Computed values

Formula & Symmetry & Theory & Result \\
\hline
Ba2Cu4La2O9 & Amm2 & r2SCAN meta-GGA & unit cell volume 479.1 Å³; number of formula units Z 2 \\
Al2As4BGa & Pm & r2SCAN meta-GGA & unit cell volume 162.9 Å³; number of atoms in the cell 8 \\
MoO9W2 & Cmmm & DFT (PBEsol) & unit cell volume 360.5 Å³; number of formula units Z 2 \\
Cu2FeO8Ru & I-4 & DFT (PBEsol) & unit cell volume 273.7 Å³; number of atoms in the cell 24 \\
AgCo4PdSn2 & R3m & PET-OMat-S (machine-learned potential) & unit cell volume (hexagonal axes) 358.9 Å³; number of atoms in the cell 24 \\
CdMgTe5Zn3 & R3m & DFT-LDA & unit cell volume (hexagonal axes) 888.6 Å³; number of formula units Z 3; volume per atom 29.62 Å³ \\
Ga2Nd2Te & R-3m & r2SCAN meta-GGA & unit cell volume (hexagonal axes, Z = 3) 396.1 Å³ \\
1T-S2Ti & P-3m1 & OFR2 & unit cell volume 58.02 Å³; number of atoms in the cell 3 \\
Ca2La2O5 & P-1 & r2SCAN meta-GGA & unit cell volume (63 atoms) 988.5 Å³ \\
CoLa2O6Tc & P21/c & r2SCAN+U & unit cell volume (20 atoms) 252.8 Å³ \\
AlO6V3 & R3 & DFT (PBE) & unit cell volume (hexagonal axes) 295.5 Å³; number of formula units Z 3; volume per atom 9.850 Å³ \\
CaMg2Pd2Sn2 & R-3m & r2SCAN meta-GGA & unit cell volume (hexagonal axes) 455.1 Å³; number of atoms in the cell 21; volume per atom 21.67 Å³ \\
diamond cubic Si & Fd-3m & Tersoff (force field) & unit cell volume 160.0 Å³; number of atoms in the cell 8 \\
BiO12Sb3Zn2 & Cmm2 & HSE06 hybrid DFT & unit cell volume (36 atoms) 418.3 Å³; volume per atom 11.62 Å³ \\
Se3SnTeZr & Pm & rev-vdW-DF2 & unit cell volume (6 atoms) 167.6 Å³ \\
AuLiO2 & C2/m & DFT (PBEsol) & unit cell volume (Z = 2) 89.52 Å³ \\